Calculated properties

Q: What does DFT (r2SCAN) give for 99Ru Mössbauer spectroscopy of Hf2MoRu (space group P4/mmm)?
A: The Ru IS vs. Ru metal is -0.09 mm/s, the Ru quadrupole coupling constant is -0.27 mm/s, the Vzz at the Ru nucleus is -3.52 ×10²¹ V/m² and the (Vxx − Vyy)/Vzz at the Ru site is 0.00.

Q: What does DFT (r2SCAN) give for Mg3CrN4 (space group Pmn21)?
A: The calculated density is 3.14 g cm⁻³, the decomposition energy (negative if stable) is -48 meV atom⁻¹ and the E_coh is 4.35 eV atom⁻¹.

Q: What does HSE06 + spin-orbit coupling give for an In0.5625Ga0.4375As0.0625P0.75Sb0.1875/InAlAs (In content 93.75%) heterostructure, strained to InP (001)?
A: The conduction band offset Ec(second layer) − Ec(first layer) is -0.435 eV, the valence band offset Ev(first layer) − Ev(second layer) is -0.116 eV, the calculated Eg(first layer) is 1.02 eV and the calculated Eg(second layer) is 0.465 eV.

Q: What does DFT (r2SCAN) give for β-MgSO4?
A: The frequency of the highest polar LO mode is 1290 cm-1.

Q: What does DFT (r2SCAN) give for B on Ga's site next to Si on As's site in zinc-blende GaAs (space group F-43m) (remark: B_Ga–Si_As(-1) can rearrange into a lower defect)?
A: The energy of the lowest-lying structure found with net charge -1 and pair distance 4.7 Å, referenced to the closest pair is 0.28 eV.

Task: estimate the HSE06 + spin-orbit coupling result for p-type transport in Sn4SeS3 (space group Pm).
Answer: thermoelectric power (TEP) at 300 K with doping of 1e+18 per cubic centimetre 486 μV K⁻¹, thermoelectric power (TEP) at 300 K with doping of 1e+19 per cubic centimetre 287 μV K⁻¹, thermoelectric power (TEP) at 300 K with doping of 1e+20 per cubic centimetre 89 μV K⁻¹ and thermoelectric power (TEP) at 300 K with doping of 1e+21 per cubic centimetre 33 μV K⁻¹

Q: What does r2SCAN+rVV10 give for C11H16N2O6Zn (space group P1)?
A: The shear elastic modulus is 10.3 GPa, the Young's modulus is 27.7 GPa, the negative ratio of transverse to axial strain is 0.34, the calculated density is 1.81 g cm⁻³, the bulk modulus B is 20.8 GPa and the universal elastic anisotropy (AU) is 11.

Task: estimate the DFT (r2SCAN) result for Sc3AlO (space group Pm-3m).
Answer: average Bader charge of Sc 1.30 e, average Bader charge of Al -2.31 e and average Bader charge of O -1.60 e